First-principles data

According to DFT (LDA), MgMn6Ga6 in P6/mmm (remark: doubtful; another spin order may be lower) has a total magnetic moment per formula unit of 6.21 μB.

According to DFT-r2SCAN, Fe5Pt in Cmmm has a magnetic moment of 14.68 μB per formula unit.

At the DFT-PBE level, SrFe3Ni6As5 in P6_3/mmc (remark: another spin order may be lower) shows a net magnetic moment of 0.99 μB/formula unit.

According to DFT-PBE, L12 Fe3Ga has a total magnetic moment of 6.91 μB/formula unit.

At the DFT-r2SCAN level, Fe4Co in Fmmm shows a net magnetic moment of 12.49 μB/formula unit.

At the DFT-r2SCAN level, TaNb2C3 in P6_3/mcm shows a total spin moment of 0.00 μB/formula unit.

According to DFT-r2SCAN, KSnO2 in P-1 has a magnetic moment of 0.00 μB per formula unit.

At the DFT-r2SCAN level, Fe2Ni2Ir in P-4m2 (remark: the magnetic order is undecided) shows a M_tot per f.u. of 4.36 μB.

At the DFT-r2SCAN level, TiNi6Si in P4/mmm shows a net moment per formula unit of 0.00 μB.

At the DFT-r2SCAN level, BaCaMgTe3 in Cmcm shows a net magnetic moment of 0.00 μB/formula unit.

According to r2SCAN+rVV10, HfTe in P4/nmm has a M_tot per f.u. of 0.00 μB.

At the DFT-PBEsol level, MnCoSn2O6 in R3 (remark: another spin order may be lower) shows a magnetic moment per formula unit of 1.94 μB.

At the DFT-r2SCAN level, Ba3CdV2O9 in P-3m1 shows a magnetic moment per formula unit of 0.00 μB.

At the r2SCAN+D4 level, silicon tetrafluoride in I-43m shows a magnetic moment of 0.00 μB per formula unit.

At the r2SCAN+rVV10 level, BaCuScTe3 in Cmcm shows a total magnetic moment of 0.00 μB/formula unit.

At the DFT-r2SCAN level, HfZrCu2Ga2 in Pmc21 (remark: the magnetic order is undecided) shows a total spin moment of 0.46 μB per formula unit.

At the DFT-r2SCAN level, TaNi6In in P4/mmm shows a net moment of 0.00 μB/formula unit.

According to DFT-PBE, CsCaBr2Cl in Imma has a magnetic moment per formula unit of 0.00 μB.

At the r2SCAN+rVV10 level, TaRhSn in P6_3/mmc shows a magnetic moment per formula unit of 0.00 μB.

According to DFT-r2SCAN, Mg3MnH7 in P6_3/mmc has a magnetic moment of 0.00 μB per formula unit.

At the r2SCANh level, Er3Cu3Sb4 in I-43d (remark: 4f moments left out) shows a total magnetization of 0.00 μB per formula unit.

According to r2SCAN+rVV10, copper(II) chromate in Imma has a magnetic moment of 0.00 μB/formula unit.

At the DFT (LDA) level, BaIrAsO6 in P312 (remark: another spin order may be lower) shows a total spin moment of 2.00 μB per formula unit.

At the r2SCAN0 level, Cs4Al2O4(O2) in C2 shows a total spin moment of 0.00 μB per formula unit.

According to DFT-r2SCAN, LiMnTe2 in Pc has a magnetic moment per formula unit of 0.00 μB.

According to DFT-r2SCAN, VNbO4 in I-4m2 (remark: another spin order may be lower) has a total magnetic moment of 1.98 μB/formula unit.

According to DFT-r2SCAN, SnSi5 in P21/m has a net magnetic moment of 0.00 μB/formula unit.

At the DFT-PBEsol level, Tl4AgInTe4 in I222 shows a magnetic moment per formula unit of 0.00 μB.

According to DFT-HSE06, Be3WN4 in I-42m has a magnetic moment of 0.00 μB per formula unit.

According to DFT-r2SCAN, UPdSb2 in P4/nmm (remark: not the ground state) has a magnetic moment per formula unit of 2.54 μB.

At the DFT-r2SCAN level, FeNi3 in P6_3/mmc shows a total magnetic moment per formula unit of 5.25 μB.

At the HSE06+D3 level, NaHg2GaTe4 in I-42m shows a magnetic moment per formula unit of 0.00 μB.